Ra2CeOsO6(100) (space group Fm-3m, no. 225), on: cation | r2SCAN+U | adsorption energy of CO on a metal or metalloid ion: -1.25 eV | adsorption energy of H2O on a metal or metalloid ion: -0.81 eV | adsorption energy of CO on a metal or metalloid ion less that of H2O: -0.44 eV
Ba2VO4(011) (space group P2_1/c, no. 14), on: cation | r2SCAN+U | adsorption energy of CO on a metal or metalloid ion: -1.18 eV